Ca$_2$Rh$_{12}$Sb$_7$ (calcium rhodium antimonide) [P-6], (10-10) surface / RPBE (remark: on the Rh2Sb side of (10−10), next to Rh) / activation barrier E$_a$ for H$_2$(ads) dissociation calculated with the RPBE functional 0.10 eV / DFT-RPBE transition state energy for dissociative chemisorption of H$_2$ -0.32 eV / RPBE energy of H$_2$ fragments coadsorbed on neighboring sites -0.69 eV